Task: estimate the r²SCAN result for TbTi2Ga4 (space group I4/mmm).
Answer: unit cell volume 247.8 Å³, number of atoms in the cell 14 and volume per atom 17.70 Å³

Task: estimate the PET-OMat-S (machine-learned potential) result for V$_{5}$Ir (space group Cmmm, #65).
Answer: unit cell volume 161.7 Å³, number of formula units Z 2 and volume per atom 13.48 Å³

Q: What does SG4 give for BaPdO$_{3}$ (space group P6$_{3}$22, #182)?
A: The unit cell volume (Z = 2) is 166.9 Å³.

Q: What does EAM (force field) give for FeCo2Ni (space group Pmm2)?
A: The unit cell volume is 44.62 Å³, the number of formula units Z is 1 and the volume per atom is 11.15 Å³.

Task: estimate the GGA-PBE result for CsLi$_{3}$O$_{2}$ (space group P$\bar{3}$m1, #164).
Answer: unit cell volume 134.6 Å³ and number of atoms in the cell 6

Task: estimate the r²SCAN+rVV10 result for Cs2Te2 (space group P-62m).
Answer: unit cell volume (12 atoms) 628.2 Å³ and volume per atom 52.35 Å³

Q: What does optB86b-vdW give for BeS (space group P-3m1)?
A: The unit cell volume is 62.84 Å³, the number of formula units Z is 2 and the volume per atom is 15.71 Å³.

Q: What does r²SCAN+U give for CsCrVF5 (space group Imma)?
A: The unit cell volume is 524.2 Å³, the number of formula units Z is 4 and the volume per atom is 16.38 Å³.

Task: estimate the r²SCAN result for Ir$_{5}$Bi (space group P2$_{1}$/m, #11).
Answer: unit cell volume 828.5 Å³ and number of atoms in the cell 48

Task: estimate the SevenNet-0 (machine-learned potential) result for Hf$_{2}$SiGeO$_{8}$ (space group P$\bar{1}$, #2).
Answer: unit cell volume 128.0 Å³, number of formula units Z 1 and volume per atom 10.66 Å³

Task: estimate the GGA-PBEsol result for Hf2WAg (space group P4/mmm).
Answer: unit cell volume 74.33 Å³, number of atoms in the cell 4 and volume per atom 18.58 Å³

Q: What does r²SCAN+U give for FeF$_{3}$ (space group Pnma, #62)?
A: The unit cell volume is 171.2 Å³ and the number of formula units Z is 4.

Q: What does r²SCAN give for LaAsAl$_{2}$O$_{6}$ (space group R32, #155)?
A: The unit cell volume (hexagonal axes) is 312.0 Å³ and the number of formula units Z is 3.

Task: estimate the RPBE result for sinoite (Si$_{2}$N$_{2}$O).
Answer: unit cell volume (Z = 4) 247.2 Å³

Task: estimate the r²SCAN+rVV10 result for Zn2NCl (space group P-4m2).
Answer: unit cell volume 63.56 Å³, number of atoms in the cell 4 and volume per atom 15.89 Å³

Task: estimate the PET-OMat-S (machine-learned potential) result for LaAuNiZn (space group R3m, #160).
Answer: unit cell volume (hexagonal axes, 12 atoms) 246.7 Å³ and volume per atom 20.56 Å³